Computed values

crystal & space group & theory & electron DOS effective mass [m_0] & effective DOS Nc (T = 300 K) [cm⁻³] & energy separation to the next conduction band [eV] & mh* [m_0] & hole density-of-states effective mass [m_0] & Nv at 300 K [cm⁻³] \\
\hline
C₁₃H₁₂Br₂N₄OZn & P1̄, No. 2 & r2SCAN+rVV10 & 6.7 & 4.3e+20 & 0.02 & 6.0 & 8.3 & 6e+20 \\